DFT results

Mo2 N6 Sr3 (#44) | HSE | calculated band gap: 2.01 eV
Co1 Cs2 F1 S1 Se1 (#156) | AM05 | calculated band gap: 0.64 eV
LiAgPb2S3 (Cm), on the lattice of NaLiPb2S3 | WC | calculated band gap: 0.82 eV
In2 Se4 Sr1 (#70) | HSEsol | calculated band gap: 2.51 eV